Q: What does HSE06 with spin-orbit coupling give for SnTeS [#14]?
A: The Eg (HSE06+SOC) is 1.50 eV, the HSE06 spin splitting at the valence band maximum is 0.000 meV, the HSE06 linear spin-splitting constant α_VBM is 0.00 eV Å, the Rashba contribution to the spin texture at the valence band edge (HSE06) is 0.00 %, the HSE06 spin-splitting energy ΔE at the CBM is 0.000 meV and the HSE06 k-linear spin-splitting coefficient at the CBM is 0.00 eV Å.